Calculated properties

At the PBE+D3 level, rock-salt LaP in Fm-3m shows a unit cell volume of 216.6 Å³ and a number of atoms in the cell of 8.